Calculated properties

At the r²SCAN level, InRhPt2 in P4/mmm shows a spectral reflectance R(λ) at 450 nm of 58 %, a spectral reflectance R(λ) at 550 nm of 65 %, a spectral reflectance R(λ) at 633 nm of 59 % and a spectral reflectance R(λ) at 650 nm of 59 %. At the r²SCAN level, Ta2V3Ir in P63/mmc shows a spectral reflectance R(λ) at 450 nm of 59 %, a spectral reflectance R(λ) at 550 nm of 61 %, a spectral reflectance R(λ) at 633 nm of 61 % and a spectral reflectance R(λ) at 650 nm of 60 %. At the r²SCAN+rVV10 level, Ba3Pd2Sb4 in C2/m shows a spectral reflectance R(λ) at 450 nm of 43 %, a spectral reflectance R(λ) at 550 nm of 40 %, a spectral reflectance R(λ) at 633 nm of 42 % and a spectral reflectance R(λ) at 650 nm of 43 %. At the r²SCAN+rVV10 level, Bi2ZrBa in R-3m shows a spectral reflectance R(λ) at 450 nm of 40 %, a spectral reflectance R(λ) at 550 nm of 37 %, a spectral reflectance R(λ) at 633 nm of 36 % and a spectral reflectance R(λ) at 650 nm of 37 %. At the r²SCAN level, GaLi4 in R-3m shows a spectral reflectance R(λ) at 450 nm of 37 %, a spectral reflectance R(λ) at 550 nm of 73 %, a spectral reflectance R(λ) at 633 nm of 81 % and a spectral reflectance R(λ) at 650 nm of 82 %. According to r²SCAN, Heusler Co2MnGa in Fm-3m has a spectral reflectance R(λ) at 450 nm of 55 %, a spectral reflectance R(λ) at 550 nm of 50 %, a spectral reflectance R(λ) at 633 nm of 45 % and a spectral reflectance R(λ) at 650 nm of 45 %. At the r²SCAN+rVV10 level, Ge2SbTe4 in C2/m shows a spectral reflectance R(λ) at 450 nm of 61 %, a spectral reflectance R(λ) at 550 nm of 59 %, a spectral reflectance R(λ) at 633 nm of 56 % and a spectral reflectance R(λ) at 650 nm of 56 %. At the r²SCAN level, PtRhW2 in Pmm2 shows a spectral reflectance R(λ) at 450 nm of 55 %, a spectral reflectance R(λ) at 550 nm of 54 %, a spectral reflectance R(λ) at 633 nm of 54 % and a spectral reflectance R(λ) at 650 nm of 55 %. At the r²SCAN level, Zr3HfSe6 in C2/m shows a spectral reflectance R(λ) at 450 nm of 25 %, a spectral reflectance R(λ) at 550 nm of 21 %, a spectral reflectance R(λ) at 633 nm of 31 % and a spectral reflectance R(λ) at 650 nm of 34 %. According to r²SCAN, Pt2Ca3 in R-3 has a spectral reflectance R(λ) at 450 nm of 41 %, a spectral reflectance R(λ) at 550 nm of 44 %, a spectral reflectance R(λ) at 633 nm of 51 % and a spectral reflectance R(λ) at 650 nm of 51 %. According to r²SCAN, CuPd3Zr8 in P4/mmm has a spectral reflectance R(λ) at 450 nm of 60 %, a spectral reflectance R(λ) at 550 nm of 62 %, a spectral reflectance R(λ) at 633 nm of 63 % and a spectral reflectance R(λ) at 650 nm of 63 %. At the r²SCAN level, Al3CrTa2 in R-3m shows a spectral reflectance R(λ) at 450 nm of 52 %, a spectral reflectance R(λ) at 550 nm of 54 %, a spectral reflectance R(λ) at 633 nm of 55 % and a spectral reflectance R(λ) at 650 nm of 55 %.